compound, symmetry, theory, result
CoFe5O8 (cobalt iron oxide), P2/c, r2SCAN+U, net magnetization 0.50 μB per atom
KLaSiS4, P21, DFT-r2SCAN, elastic shear modulus 13 GPa; Young's modulus 33 GPa
Dion–Jacobson layered perovskite Ta3Ba2CsO10, -, DFT-HSE06, calculated E_g^dir 3.80 eV
Co-Pt compound Co3Pt, Pm-3m, DFT-PBE, net magnetization 1.43 μB per atom